Computed values

When V on Sb's site in Na2Sb4O7 [C2/c] (site 8f at 0.21 0.43 0.28) is calculated with r2SCAN with HSE06 band edges, the number of singly occupied orbitals in the +2 charge state is 0.00, the number of singly occupied orbitals in the +1 charge state is 1, the number of singly occupied orbitals in the 0 charge state is 2 and the number of singly occupied orbitals in the -1 charge state is 3.